{"compound": "SnSi2C3", "space_group": "No. 156", "method": "SevenNet-0 (machine-learned potential)", "volume of the unit cell (Z = 1) [Å³]": 74.90, "volume per atom [Å³]": 12.48}
{"compound": "MgTi", "space_group": "No. 129", "method": "r2SCAN", "volume of the unit cell [Å³]": 77.76, "number of atoms in the cell": 4}
{"compound": "Pd3LaB", "space_group": "No. 221", "method": "r2SCAN", "unit cell volume [Å³]": 84.70, "number of formula units Z": 1}
{"compound": "SmPd2Al3", "space_group": "P6/mmm", "method": "HSEsol", "cell volume V [Å³]": 104.6, "number of atoms in the cell": 6, "volume per atom [Å³]": 17.43}
{"compound": "Au2Sr2Ba5", "space_group": "No. 164", "method": "r2SCAN", "conventional cell volume (9 atoms) [Å³]": 477.0, "volume per atom [Å³]": 53.01}
{"compound": "Sn4Au2Cu", "space_group": "No. 12", "method": "PBEsol", "volume of the conventional unit cell (Z = 2) [Å³]": 308.6}
{"compound": "B3O4F", "space_group": "No. 14", "method": "r2SCAN", "unit cell volume (32 atoms) [Å³]": 397.8}
{"compound": "silver tantalate (AgTaO3)", "space_group": "No. 167", "method": "SevenNet-l3i5+D3(BJ) (machine-learned potential)", "cell volume V (hexagonal axes) [Å³]": 367.8, "number of formula units Z": 6, "volume per atom [Å³]": 12.26}
{"compound": "PtCoFe2", "space_group": "No. 10", "method": "PET-OMat-S (machine-learned potential)", "cell volume V (4 atoms) [Å³]": 50.95}
{"compound": "Mo2SnSe8", "space_group": "No. 164", "method": "rev-vdW-DF2", "cell volume [Å³]": 322.5, "number of formula units Z": 1, "volume per atom [Å³]": 29.32}
{"compound": "wurtzite magnesium telluride", "method": "r2SCAN", "unit cell volume (Z = 2) [Å³]": 135.1}
{"compound": "CuRbO", "space_group": "No. 139", "method": "PBEsol", "volume of the unit cell (Z = 8) [Å³]": 514.0, "volume per atom [Å³]": 21.42}
{"compound": "Y2SbTe4", "space_group": "R-3m", "method": "vdW-DF-cx", "cell volume (hexagonal axes) [Å³]": 702.7, "number of atoms in the cell": 21}
{"compound": "Al12CuIr3", "space_group": "No. 25", "method": "r2SCAN", "volume of the conventional unit cell (16 atoms) [Å³]": 243.4, "volume per atom [Å³]": 15.21}
{"compound": "Be2Co3Hf", "space_group": "No. 191", "method": "PBE", "volume of the conventional unit cell [Å³]": 67.74, "number of formula units Z": 1}
{"compound": "tin dioxide (SnO2)", "space_group": "No. 227", "method": "PBEsol", "unit cell volume [Å³]": 691.8, "number of formula units Z": 8}